Calculations on Zr on Y's site in SrY2O4 (Pnma) (site 4c at 0.08 0.25 0.89) with r2SCAN with HSE06 band edges (remark: further charges may be stable) yield an E_ZPL (hole capture, initial charge 0) of 4.78 eV, a relaxation energy E_rel (hole capture, initial charge 0) of 1.02 eV, an average phonon energy for hole capture in charge state 0 of 63 meV, a lower bound on the electron–phonon coupling strength (Huang–Rhys S) for hole capture at defect charge 0 of 16.0, a classical barrier height Eb for nonradiative h⁺ capture at q = 0 of 3.48 eV and a vertical emission energy for radiative hole capture by the 0 state of 3.76 eV.

Calculations on Cr on Al's site in YAG (Y3Al5O12) (Ia-3d) (site 16a at 0 0 0) with DD-RSH-CAM yield a 0–0 transition energy for electron capture starting from charge state +1 of 6.18 eV, a lattice relaxation energy for electron capture by the +1 charge state of 1.13 eV, an average vibrational quantum for electron capture by a centre of charge +1 of 90 meV, a Huang–Rhys factor (lower bound) for electron capture in the +1 charge state of 12.7, a classical electron capture barrier for charge state +1 of 5.61 eV and a peak photon energy emitted if electron capture by the +1 charge state is radiative of 5.05 eV.

With r2SCAN with HSE06 band edges, we obtain for a Ge self-interstitial (Ge_i) in ordered Sn0.75Ge0.25O2 (#71) (remark: further charges may be stable) an E_ZPL (hole capture, initial charge +2) of 1.57 eV.

Calculations on F substituting for O (F_O) in Ga2BaGe2O8 (#14) (site 4e at 0.43 0.19 0.57) with r2SCAN with HSE06 band edges yield an E_ZPL (hole capture, initial charge -1) of 3.47 eV, a relaxation energy E_rel (hole capture, initial charge -1) of 2.18 eV and an emission FWHM at 300 K for hole capture in charge state -1 of 0.83 eV.

Calculations on a Pr-site vacancy (V_Pr) in PrCsS2 (#166) with r2SCAN+rVV10 with HSE06 band edges (remark: further charges may be stable) yield a 0–0 transition energy for electron capture starting from charge state -2 of 1.52 eV, a lattice relaxation energy for electron capture by the -2 charge state of 0.54 eV, an average vibrational quantum for electron capture by a centre of charge -2 of 21 meV, a Huang–Rhys factor (lower bound) for electron capture in the -2 charge state of 26.2, a classical electron capture barrier for charge state -2 of 0.44 eV and a peak photon energy emitted if electron capture by the -2 charge state is radiative of 0.98 eV.

With r2SCAN with HSE06 band edges, we obtain for Zn substituting for Ga (Zn_Ga) in α′-Ga2S3 (#9) (site 4a at 0.16 0.4 0.49) (remark: further charges may be stable) a 0–0 transition energy for electron capture starting from charge state 0 of 2.09 eV, a lattice relaxation energy for electron capture by the 0 charge state of 0.43 eV, an average vibrational quantum for electron capture by a centre of charge 0 of 30 meV, a Huang–Rhys factor (lower bound) for electron capture in the 0 charge state of 14.1, a classical electron capture barrier for charge state 0 of 1.60 eV and a peak photon energy emitted if electron capture by the 0 charge state is radiative of 1.66 eV.

Calculations on a La-site vacancy (V_La) in LaSrSbTe (#160) with r2SCAN+rVV10 with HSE06 band edges (remark: further charges may be stable) yield an E_ZPL (hole capture, initial charge -3) of 0.55 eV.

Calculations on B on Zr's site in monoclinic ZrO2 (P21/c) with DD-RSH-CAM yield a 0–0 transition energy for electron capture starting from charge state 0 of 4.52 eV, a lattice relaxation energy for electron capture by the 0 charge state of 1.55 eV, an average vibrational quantum for electron capture by a centre of charge 0 of 61 meV, a Huang–Rhys factor (lower bound) for electron capture in the 0 charge state of 25.4, a classical electron capture barrier for charge state 0 of 1.41 eV and a peak photon energy emitted if electron capture by the 0 charge state is radiative of 2.96 eV.